Calculated properties

Task: estimate the r²SCAN+U result for NiSO$_4$ (nickelous sulfate) in Cmcm, No. 63.
Answer: magnetic moment 0.00 μB per formula unit